Crystal	Space group	Functional	Result
ZrHf4Se10	C2/m, No. 12	r²SCAN+D3(BJ)	conventional cell volume 755.0 Å³; number of formula units Z 2
HgMg2S2Se	R3m	DFT (LDA)	unit cell volume (hexagonal axes, 18 atoms) 438.1 Å³
rutile FeF2	P42/mnm, No. 136	hybrid DFT (HSE06)	cell volume (6 atoms) 73.86 Å³
NiLaGe	P63/mmc, No. 194	DFT (r2SCAN)	volume of the conventional unit cell 127.5 Å³; number of formula units Z 2; volume per atom 21.25 Å³
Eu2Ge2Se5	P21/c, No. 14	r²SCAN+rVV10	unit cell volume (36 atoms) 920.2 Å³
CuCoNiSn2	P3m1	DFT (r2SCAN)	volume of the conventional unit cell (5 atoms) 78.24 Å³
B19′ TiNi	-	DFT (PBEsol)	unit cell volume 52.96 Å³; number of formula units Z 2
Ga4B2As3Sb3	P3m1, No. 156	DFT (r2SCAN)	unit-cell volume (12 atoms) 272.3 Å³; volume per atom 22.69 Å³
NbTiN2	I41/amd, No. 141	DFT (r2SCAN)	cell volume 162.6 Å³; number of atoms in the cell 16; volume per atom 10.16 Å³
NaBH4	Cmcm	PET-MAD-S 1.6 (machine-learned potential)	unit cell volume 235.1 Å³; number of atoms in the cell 24; volume per atom 9.796 Å³
InF3	Cmcm, No. 63	DFT (r2SCAN)	unit cell volume (Z = 12) 860.2 Å³; volume per atom 17.92 Å³
β-MoB	-	DFT (r2SCAN)	unit cell volume 82.48 Å³; number of formula units Z 4
MnTi3Co4	Im-3m, No. 229	vdW-DF-cx	unit cell volume 196.5 Å³; number of formula units Z 2
LuH2S2Cl	P21/m, No. 11	DFT (PBEsol)	cell volume V (Z = 2) 205.9 Å³
Bi8CdNi	C222, No. 21	PET-OMat-S (machine-learned potential)	cell volume (20 atoms) 602.3 Å³
In4Cd2Ni7Ca	Ibam, No. 72	DFT (PBE)	cell volume V 940.2 Å³; number of formula units Z 4; volume per atom 16.79 Å³